Calculated properties

ZrNb₄C₂N₃ in R3̄m, no. 166 was studied in PBE, where its volume of the unit cell (hexagonal axes) equals 339.1 Å³ and its number of atoms in the cell equals 30.

Within PBEsol, Pb3ZnSTe3 in Amm2 is found to have a volume of the unit cell of 494.7 Å³ and a number of atoms in the cell of 16.

NaMo₃S₃ in P6₃/m, no. 176 was studied in r2SCAN, where its volume of the unit cell equals 272.6 Å³, its number of atoms in the cell equals 14 and its volume per atom equals 19.47 Å³.

Within SCAN, TiNb₂Al₂ in P4/mbm, no. 127 is found to have a volume of the unit cell (Z = 2) of 169.4 Å³.

La₃Te₂O in C2/m, no. 12 was studied in HSE06, where its volume of the unit cell equals 326.3 Å³ and its number of atoms in the cell equals 12.

SrZn₂TeO₆ in R3̄, no. 148 was studied in HSE06, where its volume of the unit cell (hexagonal axes, Z = 3) equals 412.9 Å³.

Within r2SCAN+D3(BJ), VSnSSe₃ in Cm, no. 8 is found to have a volume of the unit cell of 274.2 Å³, a number of atoms in the cell of 12 and a volume per atom of 22.85 Å³.

Au₃Ag₄Cu₂In₃ in P3m1, no. 156 was studied in SevenNet-l3i5 (machine-learned potential), where its volume of the unit cell (Z = 1) equals 222.5 Å³ and its volume per atom equals 18.54 Å³.

Within r2SCAN, LiCu₂P in Cmcm, no. 63 is found to have a volume of the unit cell (Z = 4) of 224.5 Å³.

HfB₂ in Cmmm, no. 65 was studied in PBE, where its volume of the unit cell (6 atoms) equals 59.80 Å³ and its volume per atom equals 9.967 Å³.

Cd5S2SeTe2 in R3m was studied in Stillinger-Weber (force field), where its volume of the unit cell (hexagonal axes) equals 864.7 Å³ and its number of formula units Z equals 3.

La2Pd7Al12 in P-6 was studied in r2SCAN, where its volume of the unit cell equals 361.4 Å³ and its number of formula units Z equals 1.

Within r2SCAN, Rb₆Ta₅V₅O₂₈ in Pm, no. 6 is found to have a volume of the unit cell (Z = 1) of 614.7 Å³ and a volume per atom of 13.97 Å³.

Within r2SCAN, K₂Os(NO)(NO₂)₂Cl₃ in P2₁/m, no. 11 is found to have a volume of the unit cell (28 atoms) of 530.9 Å³.

Within MACE-MPA-0+D3(BJ) (machine-learned potential), K₂TlTaSe₄ in I4̄2m, no. 121 is found to have a volume of the unit cell (16 atoms) of 482.1 Å³.

NiSn₆Bi in C2/m, no. 12 was studied in r2SCAN, where its volume of the unit cell (32 atoms) equals 926.1 Å³ and its volume per atom equals 28.94 Å³.